Computed values

Mg2NiO3 (space group Immm) was studied in DFT (PBEsol), where its volume of the unit cell (12 atoms) equals 109.6 Å³.
Zr2NbCo4Ge4 (space group #44) was studied in DFT (r2SCAN), where its cell volume V (22 atoms) equals 317.1 Å³.